the calcium lanthanum zinc silicide CaLaZn2Si2 in P-3m1, No. 164 was studied in r2SCAN, where its shear modulus of elasticity equals 51.1 GPa, its Young's modulus of elasticity equals 123 GPa, its Poisson ratio equals 0.20, its density equals 4.64 g/cm³, its bulk modulus (K) equals 65.9 GPa and its AU equals 0.43.

Within r2SCAN, the Zr-Mn-Pd compound Zr4MnPd3 in P4/mmm, No. 123 is found to have a ρλ product along the least favorable axis of 38.5 ×10⁻¹⁶ Ω m².